Computed values

BaSc2(P2O7)2 (P-1)
functional: HSE06
high-frequency relative permittivity: 2.57
refractive index n: 1.60
optical birefringence: 0.022
electronic zero-frequency reflectivity R(0): 0.054
electronic contribution to the polarizability: 24.9 Å³ per formula unit

ThCN (C2/m, No. 12)
functional: HSE06
high-frequency relative permittivity: 6.08
refractive index n: 2.47
optical birefringence: 0.131
electronic zero-frequency reflectivity R(0): 0.179
electronic contribution to the polarizability: 7.64 Å³ per formula unit

RbZn2BO3Cl2 (R32, No. 155)
functional: HSE06
high-frequency relative permittivity: 2.33
refractive index n: 1.53
optical birefringence: 0.002
electronic zero-frequency reflectivity R(0): 0.043
electronic contribution to the polarizability: 14.3 Å³ per formula unit

BaMnAs2O8 (C2/m, No. 12)
functional: HSE06
high-frequency relative permittivity: 3.66
refractive index n: 1.91
optical birefringence: 0.115
electronic zero-frequency reflectivity R(0): 0.098
electronic contribution to the polarizability: 18.8 Å³ per formula unit

TaO(AsO4) (P4/n)
functional: r2SCAN
high-frequency relative permittivity: 4.02
ionic dielectric constant: 10.5
refractive index n: 2.00
optical birefringence: 0.030
electronic zero-frequency reflectivity R(0): 0.112
electronic contribution to the polarizability: 10.4 Å³ per formula unit

Tm3Au3Sb4 (I-43d)
functional: r2SCAN
high-frequency relative permittivity: 23.0
ionic dielectric constant: 8.74
refractive index n: 4.80
optical birefringence: 0.000
electronic zero-frequency reflectivity R(0): 0.429
electronic contribution to the polarizability: 49.6 Å³ per formula unit

monoclinic K3NaSe2O8
functional: r2SCAN
high-frequency relative permittivity: 2.42
ionic dielectric constant: 4.18
refractive index n: 1.56
optical birefringence: 0.014
electronic zero-frequency reflectivity R(0): 0.047
electronic contribution to the polarizability: 17.0 Å³ per formula unit

AlTlCl4 (Pnma, No. 62)
functional: r2SCAN and r2SCAN+rVV10
remark: has imaginary modes
high-frequency relative permittivity: 2.99
refractive index n: 1.73
optical birefringence: 0.052
electronic zero-frequency reflectivity R(0): 0.071
electronic contribution to the polarizability: 16.1 Å³ per formula unit
highest polar longitudinal optical phonon frequency: 530 cm⁻¹

ZrPbTl2S4 (C2/c, No. 15)
functional: HSE06
high-frequency relative permittivity: 8.91
refractive index n: 2.98
optical birefringence: 0.084
electronic zero-frequency reflectivity R(0): 0.248
electronic contribution to the polarizability: 35.2 Å³ per formula unit

MoP4O12 (P-1, No. 2)
functional: r2SCAN+U and HSE06
high-frequency relative permittivity: 2.85
ionic dielectric constant: 3.94
refractive index n: 1.69
optical birefringence: 0.094
electronic zero-frequency reflectivity R(0): 0.065
electronic contribution to the polarizability: 20.1 Å³ per formula unit

clathrate-I Si
functional: r2SCAN
high-frequency relative permittivity: 9.54
ionic dielectric constant: 0.01
refractive index n: 3.09
optical birefringence: 0.000
electronic zero-frequency reflectivity R(0): 0.261
electronic contribution to the polarizability: 4.06 Å³ per formula unit
experimental value: Si (Fd-3m): electronic permittivity 11.8 (from refractive index extrapolated to long wavelength); Si (diamond, Fd-3m): refractive index 3.44 (at 2500 nm)

Zn2SrF6 (C2/m, No. 12)
functional: HSE06
high-frequency relative permittivity: 2.07
refractive index n: 1.44
optical birefringence: 0.018
electronic zero-frequency reflectivity R(0): 0.032
electronic contribution to the polarizability: 8.28 Å³ per formula unit

HgBeSi2As4 (I-4, No. 82)
functional: HSEsol
high-frequency relative permittivity: 11.28
minimum optical phonon frequency at q = 0: 65 cm⁻¹
ω_max(Γ) with LO–TO splitting: 500 cm⁻¹

NaH2PO4·H2O (Pna2_1, No. 33)
functional: HSE06
high-frequency relative permittivity: 2.16
refractive index n: 1.47
optical birefringence: 0.034
electronic zero-frequency reflectivity R(0): 0.036
electronic contribution to the polarizability: 7.22 Å³ per formula unit
experimental value: refractive index 1.4852 (orthorhombic, at 589 nm); NaPO3(H2O)2 (triclinic): size of the birefringence 0.009 (at 589 nm)

keatite (SiO2)
functional: HSE06
high-frequency relative permittivity: 2.23
refractive index n: 1.49
optical birefringence: 0.009
electronic zero-frequency reflectivity R(0): 0.039
electronic contribution to the polarizability: 2.84 Å³ per formula unit
experimental value: SiO2 (amorphous): electronic permittivity 2.13; SiO2 (quartz (amethyst), P3121): size of the birefringence 0.009 (single crystal); SiO2 (quartz, P3121): refractive index 1.553 (at 589.3 nm, 293 K)

TaTiScO6 (P4_2nm, No. 102)
functional: r2SCAN
remark: has imaginary modes
high-frequency relative permittivity: 5.51
refractive index n: 2.35
optical birefringence: 0.131
electronic zero-frequency reflectivity R(0): 0.162
electronic contribution to the polarizability: 14.6 Å³ per formula unit
highest polar longitudinal optical phonon frequency: 813 cm⁻¹